Calculated properties

Formula	Space group	Method	Result
Y2CrTiO6	P21/c, #14	HSE06 hybrid DFT	calculated least direct gap 2.40 eV
La2Ag2O2TeSe	P4mm	r2SCAN meta-GGA	powder d 4.91 pm/V; largest d with pump and harmonic polarised alike 5.58 pm/V; Miller ratio 0.021 pm/V
La8PdGe2	C2/m, #12	r2SCAN meta-GGA	mean Bader basin volume (La) 29.8 Å³; mean Bader basin volume (Pd) 33.7 Å³; mean Bader basin volume (Ge) 34.0 Å³
Ce2UTaN4	P2/m, #10	r2SCAN meta-GGA	calculated band gap 0.00 eV